Computed values

1. TiTe2 (P63mc): HSE06+D3(BJ) unit cell volume 149.5 Å³, number of atoms in the cell 6
2. Ba2ScTaO6 (P4/mmm): DFT-LDA unit cell volume 134.3 Å³, number of atoms in the cell 10, volume per atom 13.43 Å³
3. omega-phase Ti: MACE-MPA-0 (machine-learned potential) unit-cell volume 51.01 Å³, number of atoms in the cell 3
4. CuSnO<sub>2</sub> (copper tin oxide) (I4mm, no. 107): GGA-PBE conventional cell volume (Z = 2) 128.6 Å³